DFT results

Q: What does PET-OMat-S (machine-learned potential) give for orthorhombic HgSe2Zn [Pmc21] (on the lattice of HgCdSe2)?
A: The lowest ω_opt(Γ) (< 0 if imaginary) is 25.08 cm-1.

Q: What does DFT (r2SCAN) give for orthorhombic IrNb5Ta6 [Immm]?
A: The d_NN(Ta–Ir) is 2.80 angstrom and the d_NN(Ta–Nb) is 2.81 angstrom.

Task: estimate the DFT (r2SCAN) result for trigonal LaO6ScTe [P-31c] (at 300 K).
Answer: κ_lat (a axis) 6.2 W/(m·K), b-direction phonon thermal conductivity k_ph 6.2 W/(m·K) and lattice thermal conductivity along the c axis 5.1 W/(m·K)

Task: estimate the DFT (r2SCAN) result for Sc3ZnAl2 [P4/mmm] (remark: metallic, and in good metals electrons carry most of the heat).
Answer: PBEsol Wiedemann-Franz electronic thermal conductivity κ_el at 300 K 32 W/(m·K), bulk-to-shear modulus ratio 1.65, P-wave velocity V_P 6.35 km s⁻¹, transverse elastic wave velocity v_t 3.68 km s⁻¹, Debye sound velocity v_D 4.08 km s⁻¹, Debye temperature θ_D 455 K and amorphous limit of the lattice thermal conductivity 1.1 W/(m·K)